Formula; Symmetry; Method; Remark; Result
tetragonal intermetallic Na2Ba2In; P4/mbm; DFT-r2SCAN; -; unit cell volume (10 atoms) 405.4 Å³
LaB4; P4/mbm; PET-OMATPES (a learned potential that was trained on r²SCAN), at its own relaxed structure and not DFT's; -; "unit cell volume 224.4 Å³; number of atoms in the cell 20"
TlSbO3; Fd-3m; DFT-r2SCAN; -; "cell volume 1194 Å³; number of atoms in the cell 80"
tetragonal intermetallic Pd7Tl; I4/mmm; r²SCAN+SOC; -; unit cell volume (16 atoms) 250.9 Å³
rhombohedral Ga2SSe2; R3m; rev-vdW-DF2; -; cell volume V (hexagonal axes, 15 atoms) 335.3 Å³
trigonal intermetallic FeCoNi2; P-3m1; PET-OMat-S (machine-learned potential); -; "unit-cell volume (Z = 1) 43.97 Å³; volume per atom 10.99 Å³"
Sr7CaRu4Ga4; R3m; HSE03; -; "conventional cell volume (hexagonal axes) 1562 Å³; number of formula units Z 3"
tetragonal As4GeIn2Zn; I-42m; DFT-r2SCAN; -; unit cell volume (Z = 2) 405.6 Å³
trigonal CsLaPbF6 (cesium lanthanum lead fluoride); P3; r²SCAN+rVV10; -; unit cell volume (Z = 1) 150.8 Å³
Rb3Cu2PdCl9; P-3m1; DFT-r2SCAN; -; conventional cell volume (15 atoms) 349.8 Å³
monoclinic hafnium monoboride (HfB); P21/m; DFT-HSE06; -; "cell volume V 51.75 Å³; number of atoms in the cell 4"
triclinic intermetallic TaNbW2Mo8; P-1; r²SCAN+SOC; -; "volume of the conventional unit cell 192.3 Å³; number of formula units Z 1; volume per atom 16.03 Å³"
Mo5Se6Te4; P3m1; rev-vdW-DF2; -; "unit cell volume 334.8 Å³; number of formula units Z 1"
hexagonal Ge2Si; P-62m; SevenNet-0 (machine-learned potential); -; "cell volume 164.5 Å³; number of formula units Z 3"
tetragonal C9Si2Sn; P-4m2; DFT-PBEsol; -; "conventional cell volume 102.9 Å³; number of atoms in the cell 12"
rhombohedral YRhH6 (yttrium rhodium hydride); R-3m; DFT-PBEsol; -; "volume of the unit cell (hexagonal axes) 188.8 Å³; number of formula units Z 3; volume per atom 7.865 Å³"
covellite CuS; P63/mmc; DFT-r2SCAN; -; volume of the conventional unit cell (12 atoms) 201.1 Å³
rhombohedral bismuth; R-3m; vdW-DF; -; "volume of the unit cell (hexagonal axes) 246.1 Å³; number of atoms in the cell 6"
cubic indium suboxide (In2O); Pn-3m; rSCAN; -; "volume of the unit cell 127.5 Å³; number of formula units Z 2"
monoclinic As6BGaIn4; Cm; DFT-HSE06; -; volume of the unit cell (24 atoms) 593.0 Å³
Cd; Fm-3m; PW91; -; cell volume V (4 atoms) 90.29 Å³
monoclinic Cd2MgSTe2; C2; r²SCAN0; doubtful; cell volume (12 atoms) 329.3 Å³
orthorhombic O4SiSn; Ima2; rigid-ion Morse (force field); -; unit-cell volume (24 atoms) 603.5 Å³
trigonal ScCu2AlO4 (scandium copper aluminum oxide); P-3m1; LDA+U; -; "unit cell volume 87.55 Å³; number of formula units Z 1"